## ZnTe1−xSex (x = 0.511) (F-43m), random-alloy phase
HSE06 hybrid DFT results
computed band gap with SOC: 1.93 eV
computed bowing constant of the band gap: 1.11 eV

## Na(110) in contact with baddeleyite-type HfO2(−111)
r2SCAN+rVV10 with HSE06 band edges results
electron barrier height: 0.77 eV